Task: estimate the WC result for monoclinic ordered Sc2Se2Te0.5S0.5 (C2/m, no. 12) (remark: doubtful: it includes the strain energy of another functional's geometry).
Answer: energy of mixing from Sc2Se2Te and Sc2Se2S in the Immm structure 25.99 meV/atom